Simulation summary

r2SCAN predicts that CaAu4Cd2 (I4/mmm) has a ρ of 12.30 g/cm^3, a formation energy with respect to competing phases of -34 meV/atom, an atomisation energy per atom of 3.05 eV/atom and a Fermi-level density of states of 0.27 per eV per atom.
r2SCAN predicts that FeCoRhZn (F-43m) has a ρ of 9.45 g/cm^3, a formation energy with respect to competing phases of 104 meV/atom, an atomisation energy per atom of 4.30 eV/atom and a Fermi-level density of states of 0.50 per eV per atom.
r2SCAN gives orthorhombic Li3CrH3O (No. 71) a ρ of 2.38 g/cm^3, a formation energy with respect to competing phases of 56 meV/atom, an atomisation energy per atom of 3.12 eV/atom and a Fermi-level density of states of 0.10 per eV per atom.
r2SCAN gives triclinic Ti7W (No. 2) a ρ of 6.27 g/cm^3, a formation energy with respect to competing phases of 72 meV/atom, an atomisation energy per atom of 5.04 eV/atom and a Fermi-level density of states of 1.09 per eV per atom.
r²SCAN+rVV10 predicts that FeTlAs (P4/nmm) has a ρ of 8.47 g/cm^3, an atomisation energy per atom of 3.51 eV/atom and a Fermi-level density of states of 0.08 per eV per atom.
PBEsol gives Li2ScBi (Fm-3m) a ρ of 5.76 g/cm^3 and a Fermi-level density of states of 0.98 per eV per atom.
r²SCAN+rVV10 predicts that orthorhombic RaAg2SnSe4 (No. 23) has a ρ of 6.32 g/cm^3, a formation energy with respect to competing phases of -28 meV/atom and an atomisation energy per atom of 3.63 eV/atom.
r2SCAN predicts that cubic MgAl2Se4 (No. 227) has a ρ of 4.20 g/cm^3, a formation energy with respect to competing phases of 51 meV/atom and an atomisation energy per atom of 3.83 eV/atom.
r2SCAN gives cubic KBa4B3N6 (No. 229) a ρ of 4.49 g/cm^3, a formation energy with respect to competing phases of -20 meV/atom and an atomisation energy per atom of 5.17 eV/atom.
r²SCAN+rVV10 gives orthorhombic AcPoCl (No. 62) a ρ of 8.15 g/cm^3, a formation energy with respect to competing phases of 6 meV/atom and an atomisation energy per atom of 4.79 eV/atom.
r²SCAN+rVV10 predicts that Mg2CrF6 (Pmn21) has a ρ of 3.42 g/cm^3, a formation energy with respect to competing phases of 53 meV/atom and an atomisation energy per atom of 4.87 eV/atom.
r2SCAN gives tetragonal TiTaSi (No. 129) a ρ of 9.15 g/cm^3, a formation energy with respect to competing phases of 75 meV/atom, an atomisation energy per atom of 6.38 eV/atom and a Fermi-level density of states of 0.43 per eV per atom.
r2SCAN gives rhombohedral lithium orthoborate (No. 160) a ρ of 2.08 g/cm^3 and an atomisation energy per atom of 5.13 eV/atom.
r2SCAN predicts that tetragonal Mn5FeSi2 (No. 115) has a ρ of 6.77 g/cm^3, an atomisation energy per atom of 4.02 eV/atom and a Fermi-level density of states of 0.35 per eV per atom.
PBE predicts that hexagonal DyCuGe (No. 186) has a ρ of 8.68 g/cm^3, a formation energy with respect to competing phases of -56 meV/atom and a Fermi-level density of states of 0.17 per eV per atom.
r2SCAN predicts that CoAlSe2 (I-42d) has a ρ of 4.66 g/cm^3, a formation energy with respect to competing phases of 127 meV/atom and an atomisation energy per atom of 3.92 eV/atom.